DFT results

Compound; Symmetry; System; Method; Remark; Result
tetragonal Ta2Pb; I4/mmm, #139; -; SOGGA; -; "elastic constant C13 108.1 GPa; elastic constant C33 256.0 GPa; elastic constant C44 93.17 GPa; Poisson's ratio (Hill average) 0.284; longitudinal speed of sound in a polycrystal 4.106 km/s; transverse speed of sound in a polycrystal 2.254 km/s"
Sr4PtTi3O12; P4/m; -; HSE06; -; calculated band gap 2.70 eV
tetragonal KCrF3; I4/mcm, #140; -; r²SCAN+U; -; "mean Bader charge (K) 0.90 e; mean Bader charge (Cr) 1.59 e; mean Bader charge (F) -0.83 e"
orthorhombic Sr2YAlTe5; Cmc2_1, #36; V(Sr) center, 4a site (0, 0.12, 0), most favorable growth conditions for the defect; r²SCAN+rVV10 with HSE06 band edges; further charges may be stable; "formation energy with Fermi level at valence band top (charge +2) 1.57 eV; formation energy with Fermi level at valence band top (charge 0) 1.92 eV; formation energy with Fermi level at valence band top (charge -1) 2.16 eV; formation energy with Fermi level at valence band top (charge -2) 2.79 eV"
monoclinic V2Fe2C3; C2/m, #12; (001) surface; r2SCAN; -; surface energy 1.56 J/m2
rock-salt ScSe; -; Pd(Sc) center, site fraction 1/16; r2SCAN; doubtful; substitution energy 1.23 eV
La2PdSn4; Amm2; -; r2SCAN; -; "shear modulus 33.5 GPa; Young's modulus 85.6 GPa; Poisson ratio 0.28; density 7.43 g/cm³; hydrostatic bulk modulus 64.6 GPa; universal anisotropy index 0.54"
α-AuSe; C2/m, #12; -; HSE06 with spin–orbit coupling; -; "undoped conductivity over relaxation time (300 K) 37 ×10¹⁸ per Ω m s; undoped conductivity over relaxation time (600 K) 38 ×10¹⁸ per Ω m s; undoped conductivity over relaxation time (900 K) 41 ×10¹⁸ per Ω m s"